DFT results

[r²SCAN] ScCo2Si2 [I4/mmm]: a* − b* = 6
[PBEsol] tetragonal Li4Zn3Ge [P-4m2], wavelength: 633, thickness: 10: a* − b* = 13